Calculated properties

| Compound | Space group | Case | Functional | Remark | Result |
|---|---|---|---|---|---|
| Co1 Ta2 | I4/mcm | - | DFT-r2SCAN | - | spectral reflectance at 589 nm 58.32 %; real refractive index (193 nm) 1.753 |
| Al2 As3 In4 Sb3 | P-4m2 | - | DFT-PBEsol | - | spectral reflectance at 589 nm 40.32 %; real refractive index (589 nm) 4.028; real refractive index (193 nm) 0.812; Im(ñ) at 193 nm 2.185 |
| Pd5 Se1 Y1 | P4/mmm | -1.5% strain applied along the [001] axis | v2-sregTM | - | spectral reflectance at 589 nm 50.99 %; real refractive index (589 nm) 2.866; Im(ñ) at 589 nm 2.906; real refractive index (193 nm) 1.539; Im(ñ) at 193 nm 1.810 |
| C1 Cd2 Si1 Ti4 | P2/m | periodic 1/1 multilayer | DFT (LDA) | - | spectral reflectance at 589 nm 52.91 %; real refractive index (589 nm) 3.020; Im(ñ) at 589 nm 3.081; real refractive index (193 nm) 1.023; Im(ñ) at 193 nm 2.152 |
| La2Pt4InPb3 | P-4m2 | - | DFT-r2SCAN | doubtful | spectral reflectance at 589 nm 56.02 %; Im(ñ) at 589 nm 3.047 |
| Ca1 In1 Sn4 | Immm | - | DFT-PBEsol | - | spectral reflectance at 589 nm 77.89 %; real refractive index (589 nm) 1.959; Im(ñ) at 589 nm 5.166; real refractive index (193 nm) 0.416; Im(ñ) at 193 nm 2.047 |
| Al2 As2 In1 N1 | P3m1 | - | EV93 | - | spectral reflectance at 589 nm 27.30 %; real refractive index (589 nm) 3.153; Im(ñ) at 589 nm 0.316; real refractive index (193 nm) 1.902; Im(ñ) at 193 nm 2.425 |
| As2 Ni7 Si1 | I4/mmm | - | DFT-PBEsol | - | spectral reflectance at 589 nm 63.98 %; real refractive index (589 nm) 2.152; Im(ñ) at 589 nm 3.736; real refractive index (193 nm) 1.666; Im(ñ) at 193 nm 1.811 |